First-principles data

MnFe2Pd (space group No. 123) by r2SCAN -> volume of the unit cell (Z = 4) 215.7 Å³
Hf3NbS8 (space group R-3m) by r2SCAN+D3(BJ) -> volume of the unit cell (hexagonal axes) 789.5 Å³, number of atoms in the cell 36, volume per atom 21.93 Å³